First-principles data

## CuAuAs₂Te₂ (space group Cc), temperature: 600, bands: hse06, carriers: electrons, doping: 19
phonons at Γ and the response to a field (r2SCAN+rVV10) results
static dielectric constant εs (AMSET input): 30.4
ħω_po: 13 meV

## ordered Cs₀.₅K₀.₅InSb₄ (space group P2), temperature: 600, carriers: electrons, doping: 19
phonons at Γ and the response to a field (r2SCAN+rVV10) results
static dielectric constant εs (AMSET input): 13.6
ħω_po: 11 meV